Crystal	Space group	System	Functional	Defect's deepest level by HSE06, from the nearer band edge [eV]	Interstitial hydrogen's donor level below the conduction-band bottom, by HSE06 [eV]
Tl2MgSnSe4	I-42m	interstitial hydrogen	the study of a defect in HSE06 (with r2SCAN+rVV10's lattice and size correction)	0.05	0.05